Computed values

1. Pd4Au3Ga in I4/mmm: DFT-r2SCAN (remark: metallic, and in good metals electrons carry most of the heat) K/μ 4.18, longitudinal wave velocity 3.92 km s⁻¹, shear wave velocity 1.67 km s⁻¹, average speed of sound 1.89 km s⁻¹, Debye characteristic temperature 224 K, κ_min 0.64 W/m·K
2. Ca4MgAg in F-43m: DFT-r2SCAN (remark: metallic, and in good metals electrons carry most of the heat) K/μ 2.28, longitudinal wave velocity 4.15 km s⁻¹, shear wave velocity 2.18 km s⁻¹, average speed of sound 2.44 km s⁻¹, Debye characteristic temperature 225 K, κ_min 0.46 W/m·K
3. Cd4Be3Si3O12S in P-43n: DFT-r2SCAN K/μ 2.77, longitudinal wave velocity 6.52 km s⁻¹, shear wave velocity 3.22 km s⁻¹, average speed of sound 3.61 km s⁻¹, Debye characteristic temperature 455 K, κ_min 1.3 W/m·K
4. BiMn(AsO4)2 in I-4m2: r2SCAN+U (remark: metallic, and in good metals electrons carry most of the heat) K/μ 2.68, longitudinal wave velocity 5.48 km s⁻¹, shear wave velocity 2.74 km s⁻¹, average speed of sound 3.07 km s⁻¹, Debye characteristic temperature 392 K, κ_min 1.1 W/m·K